According to LAK, 3R-cuprous aluminate has a cell volume V (hexagonal axes) of 122.0 Å³ and a number of atoms in the cell of 12.

According to r2SCAN+rVV10, Ga1 P3 Y2 in #160 has a cell volume V (hexagonal axes, Z = 3) of 404.3 Å³.

According to r²SCAN, Al4 Ga3 V2 in #12 has a cell volume V (Z = 2) of 263.9 Å³.

At the r2SCAN+rVV10 level, Ca1 Cs1 H5 Rb2 in #71 shows a cell volume V of 413.5 Å³ and a number of formula units Z of 2.

According to r2SCAN+rVV10, Cl3 Cr1 Rb1 in #15 (remark: not the ground state) has a cell volume V (40 atoms) of 1041 Å³.

According to HSE06, F7 Rb1 Sc2 in #123 has a cell volume V (Z = 1) of 175.6 Å³.

According to r²SCAN, Cu1 F6 Os1 in #148 has a cell volume V (hexagonal axes) of 304.6 Å³ and a number of formula units Z of 3.

According to MACE-MPA-0 (machine-learned potential), NbCu2Al6 in Fmmm has a cell volume V of 539.3 Å³ and a number of atoms in the cell of 36.

At the HISS+SOC level, Tl2ThSnS4 in P2/m shows a cell volume V (Z = 1) of 223.5 Å³.

At the r2SCAN+rVV10 level, Cl4 Cs6 F30 O1 Re1 Ta5 in #1 shows a cell volume V of 909.0 Å³ and a number of atoms in the cell of 47.

According to r2SCAN+rVV10, Mn3 O6 Tl1 in #12 has a cell volume V of 282.8 Å³, a number of formula units Z of 2 and a volume per atom of 14.14 Å³.

According to r2SCAN+rVV10, Cu1 F2 O2 Rb3 in #51 has a cell volume V (16 atoms) of 344.2 Å³.

According to PBE, Sc2B3C9 in Pm has a cell volume V (14 atoms) of 128.8 Å³ and a volume per atom of 9.200 Å³.

According to r²SCAN, Ba1 H4 Zn1 in #216 has a cell volume V (Z = 4) of 351.6 Å³.

According to PET-OMat-S (machine-learned potential), Ga6 P1 Sb5 in #25 has a cell volume V (12 atoms) of 339.8 Å³.

According to r²SCAN, Mn1 O1 S1 Sr1 in #62 has a cell volume V of 322.1 Å³ and a number of formula units Z of 4.

According to PET-MAD-S 1.6+D3(BJ) (machine-learned potential), Ag1 Ba1 Se3 Y1 in #63 has a cell volume V (Z = 4) of 640.7 Å³.

At the r2SCAN+U level, Al1 Cr1 O3 in #11 shows a cell volume V (20 atoms) of 212.6 Å³.

At the LDA level, Hg5 S2 Se2 Te1 in #44 shows a cell volume V of 556.4 Å³, a number of formula units Z of 2 and a volume per atom of 27.82 Å³.

At the r²SCAN level, Au1 Co1 Cu1 Sn1 in #47 shows a cell volume V (Z = 1) of 59.17 Å³.

At the r²SCAN level, Ac1 Ag2 Sc1 Se4 in #10 shows a cell volume V (Z = 1) of 202.3 Å³ and a volume per atom of 25.28 Å³.

According to HISS, Nb2 Ni1 Pt1 in #65 has a cell volume V (8 atoms) of 119.2 Å³.

According to vdW-DF3-opt2, gamma-silver(I) tungstate has a cell volume V (56 atoms) of 816.5 Å³.

According to r2SCAN+rVV10, S6 Te1 Zn5 in #131 has a cell volume V (24 atoms) of 499.9 Å³.